BaMnSiSe4 (P21/m, monoclinic) by r²SCAN+rVV10 => avg. Bader vol. (Ba) 27.8 Å³, avg. Bader vol. (Mn) 13.9 Å³, avg. Bader vol. (Si) 7.9 Å³, avg. Bader vol. (Se) 33.8 Å³